Calculated properties

- CrSb2S4Br (No. 12): r2SCAN+rVV10 total magnetic moment 0.00 μB/formula unit
- Fe3Rh2Pt3 (Immm): DFT (r2SCAN) total magnetic moment 12.26 μB/formula unit
- Ta4OsSb4 (No. 87): r2SCAN+rVV10 total magnetic moment 0.00 μB/formula unit
- strontium fluorosilicate (No. 216): PBE0 total magnetic moment 0.00 μB/formula unit
- Sc2Co2Si (No. 15): DFT (r2SCAN) total magnetic moment 0.00 μB/formula unit
- MnWN2 (No. 194): DFT (r2SCAN) total magnetic moment 0.00 μB/formula unit
- Bi2ZrO5 (No. 2): r2SCAN+rVV10 total magnetic moment 0.00 μB/formula unit
- Y8B9F8 (No. 38): r2SCAN+rVV10 total magnetic moment 0.00 μB/formula unit
- CaCo2O6 (No. 162): hybrid DFT (HSE06) total magnetic moment 4.00 μB/formula unit
- Ca5Sn3H (No. 140): DFT (r2SCAN) (remark: the magnetic order is undecided) total magnetic moment 0.60 μB/formula unit
- lithium aluminum ditelluride (No. 122): r2SCAN+rVV10 total magnetic moment 0.00 μB/formula unit
- Cu2SiO4 (Fddd): r2SCAN+U total magnetic moment 0.00 μB/formula unit